Simulation summary

We ran r2SCAN+SOC on tetragonal MnFe2Ir (P4/mmm, No. 123) and found that its orbital magnetic moment of manganese with spins along c is 0.051 μ_B, its orbital magnetic moment of iron with spins along c is 0.065 μ_B, its orbital contribution to the Mn magnetic moment with spins oriented along the a axis is 0.030 μ_B and its orbital contribution to the Fe magnetic moment with spins oriented along the a axis is 0.074 μ_B.
When Zr3Fe2Rh (P4/mmm) is calculated with DFT-r2SCAN, the saturation magnetic polarisation J_s is 0.14 T and the spin polarization at the Fermi level is 15 %.
When rock-salt cadmium oxide (temp. 300 K) is calculated with DFT-r2SCAN, the median mean free path of heat carriers is 72 nm, the median phonon group velocity (heat-carrying modes) is 2.4 km s⁻¹ and the κ-weighted median phonon relaxation time is 27 ps.
We ran DFT-r2SCAN on monoclinic Nb4BeC2 (C2/m, No. 12) and found that its magnetic moment per atom is 0.0 μB/atom.